vdW-DF3-opt2 predicts that marcasite FeTe2 [Pnnm] has a Fe spin moment of 0.00 μB.
r²SCAN predicts that CrSbSe [P2_13] has a mean Bader atomic volume of chromium of 12.5 Å^3, a mean Bader atomic volume of antimony of 27.6 Å^3 and a mean Bader atomic volume of selenium of 25.5 Å^3.
r²SCAN gives HfTi4Ir5 [P4/mmm] an average interband contribution to Im(ε) in the 800–2500 nm range of 23.
r²SCAN gives VAlGe [P3212] a ρλ along the worst axis of 39.6 ×10⁻¹⁶ Ω m².
r2SCAN+rVV10 shifted to the HSE06 gap predicts that Rb2PtTe2 [Immm] has a zero-frequency electronic refractive index of 2.51, an ion-clamped dielectric constant of 6.33, a refractive index at 589 nm of 2.87, a long-wavelength Δn of 0.787, a Δn(589 nm) of 1.231 and a photon energy at which the direct absorption coefficient reaches 1 μm⁻¹ of 2.47 eV.
LDA gives Sr3Ca3As4Bi2 [P-62m] (remark: doubtful: it includes the strain energy of another functional's geometry) an E_form of -1.00 eV/atom.
G₀W₀@r2SCAN predicts that NaSH [P2_1/m] has a calculated direct bandgap Eg,dir (G0W0 with SOC) of 5.81 eV and a lowest direct bandgap relative to the fundamental bandgap (one-shot GW with spin-orbit interaction) of 0.00 eV.
r2SCAN with HSE06 band edges predicts that the HfNi2Ga/InAlAs2(001) contact (remark: this method failed its lab check) has a Schottky barrier height for electrons of 0.29 eV and a Schottky barrier height for holes of 1.07 eV.
PBEsol predicts that Cs2SF4Cl2 [I4/m] has a frequency of the lowest Γ-point optical mode (negative values denote imaginary frequencies) of 11.61 1/cm, an ε∞ (isotropic average) of 2.527, a direction-averaged n(0) of 1.589 and a birefringence Δn (ne − no) of 0.192.
r²SCAN gives SrMg3Au2 [P6/mmm] a number of electrons in occupied 5d states per Au atom of 9.8 and an occupied Au 5d band center relative to the Fermi level of -4.94 eV.
r²SCAN predicts that Zn2Ga5 [R-3m] has a mean Bader atomic volume of zinc of 15.5 Å^3 and a mean Bader atomic volume of gallium of 19.0 Å^3.
r²SCAN gives the (111) surface plane of cubic ZrO2 [Fm-3m] (top layer O, then Zr, from the bulk band edges) a VBM depth below vacuum of 7.13 eV.
r2SCAN+U predicts that Rb3Pu(PO4)2 [C2/m] has a P–O nearest-neighbor distance of 1.52 angstrom, a Pu–O nearest-neighbor distance of 2.36 angstrom and a Rb–O nearest-neighbor distance of 2.76 angstrom.
PBEsol predicts that CrMoC2 [P-6m2] has a mean atomic volume of 9.2 Å3/atom.
r2SCAN+rVV10 gives InSb(100) [F-43m] on a LaAsTe(101) [Pnma] substrate an interfacial work of separation of 0.620 J m⁻², a shortest interatomic distance across the interface of 2.85 angstrom and an interface dipole Δ of 0.632 eV.
r2SCAN+U predicts that La3Fe4CmO12 [Pm] has an effective mass of electrons along the crystallographic c axis of 6.6 mₑ, an electron effective mass along the b axis of 15 mₑ and an effective electron mass in the a direction of 29 mₑ.